DFT results

| Formula | Symmetry | Functional | net magnetization [μ_B/atom] |
|---|---|---|---|
| KAg3Br4 | Pm-3m | r2SCAN+rVV10 | 0.00 |